First-principles data

Q: What does DFT-r2SCAN give for YNiC2 (Amm2)?
A: The electrical resistivity at 300 K is 63.0 uOhm cm.

Q: What does DFT-r2SCAN give for Zr$_{6}$C$_{5}$ (C2/m, no. 12)?
A: The electrical resistivity at 300 K is 20.4 uOhm cm.